Task: estimate the r2SCAN+rVV10 result for BiSbTe (space group Pnma, no. 62).
Answer: constant-volume heat capacity (Cv, 50 K) 45.9 J/(mol K), constant-volume heat capacity (Cv, 100 K) 64.5 J/(mol K), constant-volume heat capacity (Cv, 200 K) 72.0 J/(mol K), constant-volume heat capacity (Cv, 298 K) 73.5 J/(mol K), constant-volume heat capacity (Cv, 600 K) 74.4 J/(mol K) and constant-volume heat capacity (Cv, 1000 K) 74.7 J/(mol K)

Q: What does DFT (r2SCAN) give for CuCaN (space group P4₂/mmc, no. 131)?
A: The constant-volume heat capacity (Cv, 50 K) is 12.6 J/(mol K), the constant-volume heat capacity (Cv, 100 K) is 34.2 J/(mol K), the constant-volume heat capacity (Cv, 200 K) is 55.2 J/(mol K), the constant-volume heat capacity (Cv, 298 K) is 63.3 J/(mol K), the constant-volume heat capacity (Cv, 600 K) is 71.1 J/(mol K) and the constant-volume heat capacity (Cv, 1000 K) is 73.5 J/(mol K).

Q: What does PBEsol+DMFT give for a (001) film of Mg2Pd4Sn3 (about 9 Å thick ({0001} on the underlying hexagonal axes))?
A: The electronic specific heat coefficient is 14.931 mJ/(mol K²).

Q: What does DFT (r2SCAN) give for Ga₂PdV (space group P4/mmm, no. 123)?
A: The E_hull is 72 meV atom⁻¹, the E_coh is 4.02 eV/atom, the D(EF) is 0.35 per eV per atom, the bare electronic specific heat coefficient γ is 3.32 mJ/(mol K²) and the calculated density is 8.57 g/cc.

Task: estimate the PBEsol+DMFT result for LaRh2P2 (space group P4/nmm).
Answer: electronic specific heat coefficient 6.170 mJ/(mol K²)

Task: estimate the DFT (r2SCAN) result for PtNiLaSb₂ (space group P4/nmm, no. 129).
Answer: E_hull 44 meV atom⁻¹, E_coh 4.73 eV/atom, D(EF) 0.34 per eV per atom, bare electronic specific heat coefficient γ 4.05 mJ/(mol K²), calculated density 9.85 g/cc and ΔHf (incl. SOC) -0.842 eV/atom

Q: What does PBEsol+DMFT give for Y4Rh4PbSi3 (space group I4mm)?
A: The electronic specific heat coefficient is 17.26 mJ/(mol K²).

Q: What does r2SCAN, quasi-harmonic to first order, at constant pressure, with the electrons' part, if any give for Sc₃BiTe₂ (space group Immm, no. 71)?
A: The CP (r²SCAN, T = 300 K) is 150.6 J/(mol K).

Q: What does a learned potential, harmonic, on a structure that the potential relaxed and DFT didn't give for ZrPbO₄ (space group P2/c, no. 13)?
A: The upper-to-lower edge frequency ratio of the lowest phonon band gap (machine-learning potential, 1 if no gap) is 1, the vibrational zero-point energy calculated with a machine learning force field is 63.9 meV atom⁻¹ and the vibrational entropy at 298 K by a learned potential is 121.8 J/(mol K).

Q: What does a learned potential, harmonic, at constant volume, without any electrons' part, on a structure that the potential relaxed and DFT didn't give for La2Lu5Pd4 (space group I4/mmm) (element: La)?
A: The MLIP harmonic CV(298 K) is 271 J/(mol K).

Task: estimate the DFT (r2SCAN) result for NaTmS₂O₈ (space group P2₁/m, no. 11).
Answer: 50 K vibrational entropy 20 J/(mol K), 100 K vibrational entropy 68 J/(mol K), 200 K vibrational entropy 156 J/(mol K), 298 K vibrational entropy 228 J/(mol K), 600 K vibrational entropy 388 J/(mol K) and 1000 K vibrational entropy 526 J/(mol K)

Task: estimate the DFT (r2SCAN) result for HoCo4B (space group P6/mmm).
Answer: E_hull 47 meV atom⁻¹, D(EF) 0.57 per eV per atom, bare electronic specific heat coefficient γ 8.04 mJ/(mol K²), calculated density 9.37 g/cc and non-4f contribution to the total magnetic moment 4.48 μB per formula unit

Q: What does PBEsol+DMFT give for the FeSc₂Si₂(010) surface (space group C2/m, no. 12) (3.9 Å thick film)?
A: The electronic specific heat coefficient is 10.535 mJ/(mol K²).

Q: What does DFT (r2SCAN) give for SnAl₂Sr₃O₉ (space group P3̄m1, no. 164)?
A: The E_hull is 90 meV atom⁻¹, the E_coh is 5.47 eV/atom, the D(EF) is 0.38 per eV per atom, the bare electronic specific heat coefficient γ is 13.5 mJ/(mol K²), the calculated density is 5.45 g/cc and the ΔHf (incl. SOC) is -2.707 eV/atom.

Task: estimate the DFT (r2SCAN) result for strontium lutetium oxide (SrLu2O4) (space group Cmcm, no. 63).
Answer: 50 K vibrational entropy 13.3 J/(mol K), 100 K vibrational entropy 46.9 J/(mol K), 200 K vibrational entropy 113.4 J/(mol K), 298 K vibrational entropy 167.3 J/(mol K), 600 K vibrational entropy 277.2 J/(mol K) and 1000 K vibrational entropy 364.0 J/(mol K)

Task: estimate the r2SCAN+rVV10 result for MgHgCd2Se4 (space group I-42m).
Answer: 50 K vibrational entropy 71.2 J/(mol K), 100 K vibrational entropy 149.6 J/(mol K), 200 K vibrational entropy 263.2 J/(mol K), 298 K vibrational entropy 337.6 J/(mol K), 600 K vibrational entropy 473.6 J/(mol K) and 1000 K vibrational entropy 575.2 J/(mol K)

Q: What does PBEsol+DMFT give for the Ni₄ZrP₂(001) surface (space group P4₂/mnm, no. 136) (5.3 Å thick film)?
A: The electronic specific heat coefficient is 20.300 mJ/(mol K²).

Task: estimate the PBEsol+DMFT result for Co₃Ta (space group Pmmn, no. 59).
Answer: electronic specific heat coefficient 32.128 mJ/(mol K²)

Task: estimate the DFT (r2SCAN) result for Cu2MoO5 (space group C2/m).
Answer: 50 K vibrational entropy 18.4 J/(mol K), 100 K vibrational entropy 55.2 J/(mol K), 200 K vibrational entropy 124.8 J/(mol K), 298 K vibrational entropy 180.8 J/(mol K), 600 K vibrational entropy 300.0 J/(mol K) and 1000 K vibrational entropy 396.8 J/(mol K)

Q: What does PBEsol+DMFT give for PtCo₆Ge₄ (space group P3m1, no. 156)?
A: The electronic specific heat coefficient is 62.03 mJ/(mol K²).

Q: What does DFT (r2SCAN) give for Sc₅As₂ (space group C2/c, no. 15)?
A: The E_hull is 38 meV atom⁻¹, the E_coh is 4.61 eV/atom, the D(EF) is 0.80 per eV per atom, the bare electronic specific heat coefficient γ is 13.16 mJ/(mol K²) and the calculated density is 4.15 g/cc.

Q: What does DFT (r2SCAN) give for ZnRh₄Sr₂Ge₃ (space group P4̄m2, no. 115)?
A: The E_hull is 10 meV atom⁻¹, the E_coh is 4.58 eV/atom, the D(EF) is 0.39 per eV per atom, the bare electronic specific heat coefficient γ is 9.3 mJ/(mol K²) and the calculated density is 7.77 g/cc.

Task: estimate the DFT (r2SCAN) result for WMgGdNaO₆ (space group P2₁, no. 4).
Answer: constant-volume heat capacity (Cv, 50 K) 29 J/(mol K), constant-volume heat capacity (Cv, 100 K) 81 J/(mol K), constant-volume heat capacity (Cv, 200 K) 154 J/(mol K), constant-volume heat capacity (Cv, 298 K) 192 J/(mol K), constant-volume heat capacity (Cv, 600 K) 231 J/(mol K) and constant-volume heat capacity (Cv, 1000 K) 242 J/(mol K)

Task: estimate the r2SCAN+rVV10, harmonic result for MgSnS2 (space group Pnma).
Answer: upper edge divided by lower edge of the lowest-frequency gap in the r2SCAN phonon spectrum (set to 1 without a gap) 1, ZPVE (r²SCAN) 36.5 meV atom⁻¹ and r²SCAN-calculated S_vib at 298 K 129.6 J/(mol K)

Q: What does DFT (r2SCAN) give for ordered Ba₀.₅Ca₀.₅ZnGa (space group P3̄m1, no. 164)?
A: The E_hull is 0.0 meV atom⁻¹, the E_coh is 2.58 eV/atom, the D(EF) is 0.37 per eV per atom, the bare electronic specific heat coefficient γ is 2.64 mJ/(mol K²) and the calculated density is 5.11 g/cc.

Q: What does r2SCAN+rVV10 give for La₄PS₃ (space group I4/mmm, no. 139)?
A: The E_hull is 1 meV atom⁻¹, the E_coh is 6.05 eV/atom, the D(EF) is 0.46 per eV per atom, the bare electronic specific heat coefficient γ is 8.64 mJ/(mol K²) and the calculated density is 5.49 g/cc.

Task: estimate the DFT (r2SCAN) result for Sn₂Pd₉Ba₃ (space group Immm, no. 71).
Answer: E_hull 86 meV atom⁻¹, E_coh 4.09 eV/atom, D(EF) 0.34 per eV per atom, bare electronic specific heat coefficient γ 11.2 mJ/(mol K²), calculated density 8.24 g/cc and ΔHf (incl. SOC) -0.546 eV/atom

Task: estimate the PBEsol+DMFT result for V₂Se (space group P4/nmm, no. 129) ([001] axis strained by +2.4%, remaining dimensions unchanged).
Answer: electronic specific heat coefficient 8.688 mJ/(mol K²)

Task: estimate the DFT (r2SCAN) result for LaAl4 (space group I4/mmm).
Answer: constant-volume heat capacity (Cv, 50 K) 30.0 J/(mol K), constant-volume heat capacity (Cv, 100 K) 66.0 J/(mol K), constant-volume heat capacity (Cv, 200 K) 101.5 J/(mol K), constant-volume heat capacity (Cv, 298 K) 113.0 J/(mol K), constant-volume heat capacity (Cv, 600 K) 121.5 J/(mol K) and constant-volume heat capacity (Cv, 1000 K) 123.5 J/(mol K)

Task: estimate the PBEsol+DMFT result for AlMnCrMo (space group F4̄3m, no. 216).
Answer: electronic specific heat coefficient 26.856 mJ/(mol K²)

Q: What does DFT (PBEsol) give for AuAsO₄ (space group C2/c, no. 15) (remark: doubtful: it relaxed to a cell whose proportions differ from the given one's by over 8%)?
A: The frequency of the lowest Γ-point optical mode (negative values denote imaginary frequencies) is 79.01 cm⁻¹, the mean linear thermal expansivity at 300 K is 3.695 ppm/K, the Grüneisen parameter at 300 K is 0.117, the Cp(300 K) is 109.14 J/(mol K) and the entropy at 298.15 K is 127.74 J/(mol K).

Task: estimate the DFT (r2SCAN) result for Rh₂Sc₃Si₄ (space group Pnma, no. 62).
Answer: E_hull 0.0 meV atom⁻¹, E_coh 5.64 eV/atom, D(EF) 0.40 per eV per atom, bare electronic specific heat coefficient γ 8.37 mJ/(mol K²) and calculated density 5.13 g/cc